DFT results

crystal & space group & method & result \\
\hline
NaBaLaBr$_6$ & P-31c, #163 & r2SCAN+rVV10 & number of electrons in occupied 5p states per Ba atom 6.0; centroid of the occupied Ba 5p PDOS (E$_{VBM}$ = 0) -11.01 eV; number of electrons in occupied 5d states per La atom 1.6; number of electrons in occupied 4f states per La atom 0.2; centroid of the occupied La 4f PDOS (E$_{VBM}$ = 0) -0.55 eV; number of electrons in occupied 4p states per Br atom 5.6 \\
NbCoPd & Cmcm, #63 & r2SCAN meta-GGA & number of electrons in occupied 4d states per Nb atom 4.3; niobium 4d band centre (filled states only, Fermi level at zero) -2.74 eV; number of electrons in occupied 3d states per Co atom 7.7; cobalt 3d band centre (filled states only, Fermi level at zero) -2.42 eV; number of electrons in occupied 4d states per Pd atom 9.2; palladium 4d band centre (filled states only, Fermi level at zero) -3.46 eV \\
Cr2FeN & Cmcm & r2SCAN meta-GGA & number of electrons in occupied 3d states per Cr atom 4.8; chromium 3d band centre (filled states only, Fermi level at zero) -2.72 eV; number of electrons in occupied 3d states per Fe atom 6.6; iron 3d band centre (filled states only, Fermi level at zero) -3.31 eV; number of electrons in occupied 2p states per N atom 4.2; nitrogen 2p band centre (filled states only, Fermi level at zero) -6.04 eV \\
C$_{22}$H$_{30}$CuN$_4$O$_{14}$S$_2$ & P-1, #2 & r2SCAN+rVV10 & number of electrons in occupied 2p states per N atom 3.6; centroid of the occupied N 2p PDOS (E$_{VBM}$ = 0) -5.48 eV; number of electrons in occupied 1s states per H atom 0.5; centroid of the occupied H 1s PDOS (E$_{VBM}$ = 0) -6.70 eV; number of electrons in occupied 3d states per Cu atom 9.3; centroid of the occupied Cu 3d PDOS (E$_{VBM}$ = 0) -2.22 eV \\
CsGaCr$_2$O$_8$ & C2/m, #12 & r2SCAN meta-GGA & number of electrons in occupied 3d states per Cr atom 3.9; centroid of the occupied Cr 3d PDOS (E$_{VBM}$ = 0) -3.61 eV; number of electrons in occupied 2p states per O atom 4.7; centroid of the occupied O 2p PDOS (E$_{VBM}$ = 0) -2.13 eV \\
Mg2PdPt & I4/mmm & r2SCAN meta-GGA & number of electrons in occupied 4d states per Pd atom 9.6; palladium 4d band centre (filled states only, Fermi level at zero) -3.24 eV; number of electrons in occupied 5d states per Pt atom 9.4; platinum 5d band centre (filled states only, Fermi level at zero) -3.34 eV \\
Ni$_2$PdGa$_3$ & P4/mmm, #123 & r2SCAN meta-GGA & number of electrons in occupied 4p states per Ga atom 2.3; gallium 4p band centre (filled states only, Fermi level at zero) -4.69 eV \\
PtTi3Te6 & R-3 & r2SCAN meta-GGA & number of electrons in occupied 5p states per Te atom 4.4; tellurium 5p band centre (filled states only, Fermi level at zero) -3.50 eV \\
C10H12F6O6 & P21/c & r2SCAN+rVV10 & number of electrons in occupied 2p states per C atom 2.3; centroid of the occupied C 2p PDOS (E$_{VBM}$ = 0) -4.64 eV; number of electrons in occupied 1s states per H atom 0.7; centroid of the occupied H 1s PDOS (E$_{VBM}$ = 0) -4.10 eV; number of electrons in occupied 2p states per O atom 4.6; centroid of the occupied O 2p PDOS (E$_{VBM}$ = 0) -2.96 eV \\
Sc$_{12}$Ni$_6$Ge & Im-3, #204 & r2SCAN meta-GGA & number of electrons in occupied 4p states per Ge atom 3.6; germanium 4p band centre (filled states only, Fermi level at zero) -2.43 eV \\
NH$_4$NaNi$_3$(P$_2$O$_7$)$_2$·2H$_2$O & C2/c, #15 & r2SCAN+U & number of electrons in occupied 3d states per Ni atom 8.2; centroid of the occupied Ni 3d PDOS (E$_{VBM}$ = 0) -2.13 eV; number of electrons in occupied 3p states per P atom 1.1; centroid of the occupied P 3p PDOS (E$_{VBM}$ = 0) -5.51 eV; number of electrons in occupied 2p states per O atom 5.1; centroid of the occupied O 2p PDOS (E$_{VBM}$ = 0) -3.32 eV \\
Sr$_2$AgSn$_8$ & P4/mmm, #123 & r2SCAN meta-GGA & number of electrons in occupied 4d states per Ag atom 9.7; silver 4d band centre (filled states only, Fermi level at zero) -5.60 eV; number of electrons in occupied 5s states per Sn atom 1.7; tin 5s band centre (filled states only, Fermi level at zero) -6.95 eV; number of electrons in occupied 5p states per Sn atom 2.6; tin 5p band centre (filled states only, Fermi level at zero) -2.76 eV \\
ZrCo$_4$Sn & F-43m, #216 & r2SCAN meta-GGA & number of electrons in occupied 5p states per Sn atom 3.2; tin 5p band centre (filled states only, Fermi level at zero) -4.12 eV \\
Pd$_6$ZnAs$_2$ & C2/m, #12 & r2SCAN meta-GGA & number of electrons in occupied 4p states per As atom 3.4; arsenic 4p band centre (filled states only, Fermi level at zero) -4.77 eV \\
C$_{15}$HF$_{11}$N$_2$O$_2$ & Cmc2$_1$, #36 & r2SCAN+rVV10 & number of electrons in occupied 2p states per C atom 2.2; centroid of the occupied C 2p PDOS (E$_{VBM}$ = 0) -5.84 eV; number of electrons in occupied 1s states per H atom 0.6; centroid of the occupied H 1s PDOS (E$_{VBM}$ = 0) -5.68 eV; number of electrons in occupied 2p states per O atom 4.6; centroid of the occupied O 2p PDOS (E$_{VBM}$ = 0) -3.23 eV \\
BaCa$_2$YPd & P4/mmm, #123 & r2SCAN meta-GGA & number of electrons in occupied 5p states per Ba atom 6.0; barium 5p band centre (filled states only, Fermi level at zero) -14.47 eV; number of electrons in occupied 4d states per Y atom 2.1; yttrium 4d band centre (filled states only, Fermi level at zero) -1.21 eV; number of electrons in occupied 4d states per Pd atom 9.5; palladium 4d band centre (filled states only, Fermi level at zero) -3.49 eV \\
MoFe2Ni & P4/mmm & r2SCAN meta-GGA & number of electrons in occupied 4d states per Mo atom 5.4; molybdenum 4d band centre (filled states only, Fermi level at zero) -3.59 eV; number of electrons in occupied 3d states per Fe atom 6.8; iron 3d band centre (filled states only, Fermi level at zero) -2.66 eV; number of electrons in occupied 3d states per Ni atom 8.8; nickel 3d band centre (filled states only, Fermi level at zero) -2.66 eV \\
Pu$_2$Ni$_4$GaSi$_3$ & P-4m2, #115 & r2SCAN meta-GGA & number of electrons in occupied 4s states per Ga atom 1.1; gallium 4s band centre (filled states only, Fermi level at zero) -6.85 eV; number of electrons in occupied 4p states per Ga atom 2.2; gallium 4p band centre (filled states only, Fermi level at zero) -3.43 eV; number of electrons in occupied 3p states per Si atom 2.8; silicon 3p band centre (filled states only, Fermi level at zero) -3.34 eV \\
Nb$_2$VFe$_3$ & R-3m, #166 & r2SCAN meta-GGA & number of electrons in occupied 4d states per Nb atom 4.4; niobium 4d band centre (filled states only, Fermi level at zero) -2.14 eV; number of electrons in occupied 3d states per V atom 4.0; vanadium 3d band centre (filled states only, Fermi level at zero) -1.89 eV; number of electrons in occupied 3d states per Fe atom 6.7; iron 3d band centre (filled states only, Fermi level at zero) -2.67 eV \\
ZnGeF$_4$ & P-1, #2 & r2SCAN+rVV10 & number of electrons in occupied 2p states per F atom 5.7; centroid of the occupied F 2p PDOS (E$_{VBM}$ = 0) -3.97 eV \\
YPd5Au2 & Pbam & r2SCAN meta-GGA & number of electrons in occupied 4d states per Y atom 2.0; yttrium 4d band centre (filled states only, Fermi level at zero) -3.27 eV; number of electrons in occupied 4d states per Pd atom 9.4; palladium 4d band centre (filled states only, Fermi level at zero) -2.39 eV; number of electrons in occupied 5d states per Au atom 9.7; gold 5d band centre (filled states only, Fermi level at zero) -4.42 eV \\
La$_4$PdAl & P2$_1$/m, #11 & r2SCAN meta-GGA & number of electrons in occupied 5d states per La atom 2.3; lanthanum 5d band centre (filled states only, Fermi level at zero) -1.40 eV; number of electrons in occupied 4f states per La atom 0.1; lanthanum 4f band centre (filled states only, Fermi level at zero) -1.24 eV; number of electrons in occupied 4d states per Pd atom 9.2; palladium 4d band centre (filled states only, Fermi level at zero) -3.35 eV \\
K$_4$Ce$_3$VO$_8$ & R-3m, #166 & r2SCAN+U & number of electrons in occupied 3p states per K atom 5.9; potassium 3p band centre (filled states only, Fermi level at zero) -14.92 eV; number of electrons in occupied 5d states per Ce atom 1.3; cerium 5d band centre (filled states only, Fermi level at zero) -4.41 eV; number of electrons in occupied 4f states per Ce atom 1.1; cerium 4f band centre (filled states only, Fermi level at zero) -1.03 eV \\
KSn2VBr8 & P-1 & r2SCAN+U+rVV10 & number of electrons in occupied 3p states per K atom 6.0; centroid of the occupied K 3p PDOS (E$_{VBM}$ = 0) -12.74 eV; number of electrons in occupied 5s states per Sn atom 1.9; centroid of the occupied Sn 5s PDOS (E$_{VBM}$ = 0) -4.82 eV; number of electrons in occupied 5p states per Sn atom 1.5; number of electrons in occupied 3d states per V atom 3.5 \\